Computed values

Np₂ScNa₃Se₆ (C2/m, monoclinic) was studied in r2SCAN+rVV10, where its saturation magnetization equals 0.31 T. RhLi₂H₄ (I4/mmm, tetragonal) was studied in r2SCAN, where its average volume per atom equals 8.4 Å3/atom. Within PBEsol, chromium dinitride(112̄0) surface (P6̄m2, hexagonal) (5.4 Å thick film) is found to have a largest local spin magnetic moment μ_spin of 1.698 μB. Cs2UMo3O12 (P2/c) was studied in r2SCAN+U shifted to the HSE06 gap, where its zero-frequency electronic refractive index equals 2.45, its electronic contribution to the dielectric constant equals 6.01, its index of refraction n for 589 nm light equals 2.38, its zero-frequency electronic birefringence Δn(0) equals 0.126, its birefringence (λ = 589 nm) equals 0.564 and its direct absorption edge (α = 1 μm⁻¹) equals 1.66 eV. Within r2SCAN+U, Ce₄CmO₉ (Imm2, orthorhombic) is found to have a Cm magnetic moment of 6.27 μB. Within r2SCAN+rVV10, non-crystalline (SnO₂)₀.₄₃₆(In₂O₃)₀.₂₁₂(ZrO₂)₀.₂₀₆(ZnO)₀.₁₄₅ (remark: a learned potential made the glass) is found to have an electronic contribution to the dielectric constant of 4.37 and a static dielectric constant ε_0 of 16.3. lithium metagermanate (Cmc2₁, orthorhombic) was studied in AM05, where its G_iso equals 41.6 GPa, its Young's modulus (isotropic average) equals 103 GPa, its aggregate Poisson's ratio equals 0.242, its elastic modulus C11 equals 125 GPa, its elastic modulus C12 equals 40.0 GPa and its elastic modulus C13 equals 42.2 GPa. Within r2SCAN+rVV10, the I4/mcm Co₂B(101)/Cmc2₁ MoP₂(010) interface is found to have a work of separation of 2.97 J/m², a minimum atom–atom distance between film and substrate of 2.04 Å and a contact potential difference V_CPD of -0.41 eV. Within r2SCAN+rVV10, C₆H₈CdI₂N₄ (C2/c, monoclinic) is found to have an electron effective mass along b of 0.76 m_0 and an electron effective mass along a direction 24° from [001] of 15 m_0. Na2FeSnF6 (P1) was studied in r2SCAN+U, where its saturation magnetization equals 0.33 T. orthorhombic perovskite CoCaO₃ (Pnma, orthorhombic) was studied in r2SCAN+U, where its 3d-projected local density of states at the Fermi level per eV per calcium atom equals 0.003, its 3d-projected local density of states at the Fermi level per eV per cobalt atom equals 0.040 and its 2p-projected local density of states at the Fermi level per eV per oxygen atom equals 0.043. Mo₃HgSe₆ (P3̄m1, trigonal) was studied in r2SCAN+rVV10, where its magnetization M equals 0.00 μ_B/atom.